Computed values

Li2CdPb intermetallic [Fm-3m, no. 225]
functional: DFT-PBEsol
unit cell volume: 305.6 Å³
number of formula units Z: 4
volume per atom: 19.10 Å³

MgHf3As4 [Pm-3m]
functional: MACE-MPA-0 (machine-learned potential)
unit cell volume (Z = 1): 159.2 Å³
volume per atom: 19.89 Å³

SrLa4Ag5 intermetallic [P4/mmm, no. 123]
functional: DFT-PBEsol
unit cell volume: 268.8 Å³
number of atoms in the cell: 10
volume per atom: 26.88 Å³

Hf5SiN8 [F-43m]
functional: DFT-PBE
unit cell volume (Z = 4): 699.2 Å³
volume per atom: 12.49 Å³

gallium(I) tetrachloroaluminate [I4_1/a, no. 88]
functional: r2SCAN+D4
conventional cell volume: 633.4 Å³
number of atoms in the cell: 24

Mo4 S5 Se2 Te1 [P3m1, no. 156]
functional: rev-vdW-DF2
cell volume: 232.0 Å³
number of formula units Z: 1

SrNi2Al [R-3m]
functional: DFT-HSE06
unit cell volume (hexagonal axes, Z = 3): 235.5 Å³
volume per atom: 19.62 Å³

cesium lutetium oxide CsLuO2 [P-3m1, no. 164]
functional: r2SCAN+rVV10
cell volume (Z = 1): 70.16 Å³
volume per atom: 17.54 Å³

B2 RuAl [Pm-3m]
functional: DFT (LDA)
volume of the unit cell: 25.79 Å³
number of atoms in the cell: 2

rubidium potassium lead arsenide RbKPb2As2 [P3m1, no. 156]
functional: PET-MAD-S 1.6 (machine-learned potential)
cell volume (6 atoms): 205.0 Å³

C2 Ga1 Nb4 P1 [P-6m2, no. 187]
functional: optB88-vdW
unit cell volume (8 atoms): 113.7 Å³

calcium tantalum nitride CaTaN2 [R-3m, no. 166]
functional: DFT-PBE
unit cell volume (hexagonal axes, 12 atoms): 146.0 Å³

Na2SnN2 [P-3m1]
functional: r2SCAN+rVV10
unit cell volume: 81.20 Å³
number of atoms in the cell: 5

mercuric oxide [P6_3/mmc, no. 194]
functional: r2SCAN+D4
cell volume V: 67.04 Å³
number of formula units Z: 2

S12 Sc6 Te1 [R-3, no. 148]
functional: DFT-PBEsol
volume of the conventional unit cell (hexagonal axes, Z = 3): 1154 Å³

thallium cobalt chloride Tl3CoCl5 [I4/mcm, no. 140]
functional: DFT-PBE
cell volume: 1081 Å³
number of formula units Z: 4

BaInAl intermetallic [P-6m2, no. 187]
functional: DFT-r2SCAN
unit cell volume (Z = 1): 101.2 Å³
volume per atom: 33.75 Å³

barium strontium calcium sulfide Ba2SrCaS4 [P2/m, no. 10]
functional: DFT-r2SCAN
unit-cell volume: 232.9 Å³
number of atoms in the cell: 8
volume per atom: 29.11 Å³

magnesium zinc molybdenum oxide MgZnMo3O8 [P6_3mc, no. 186]
functional: DFT-r2SCAN
cell volume V (Z = 2): 284.2 Å³

Al1 Ga3 In2 Se1 Te5 [Cm, no. 8]
functional: HSE06+D3
unit cell volume: 757.3 Å³
number of formula units Z: 2
volume per atom: 31.55 Å³

MgIn2O4 [Imma]
functional: DFT-r2SCAN
cell volume (28 atoms): 350.8 Å³
volume per atom: 12.53 Å³

niobium palladium germanide NbPdGe [P-62m, no. 189]
functional: AM05
volume of the unit cell: 140.5 Å³
number of atoms in the cell: 9

As1 B2 In2 P3 [R3m, no. 160]
functional: DFT-HSE06
unit cell volume (hexagonal axes, Z = 3): 447.8 Å³
volume per atom: 18.66 Å³

Hg3SeTe2 [C2221]
functional: DFT-r2SCAN
unit cell volume (24 atoms): 804.1 Å³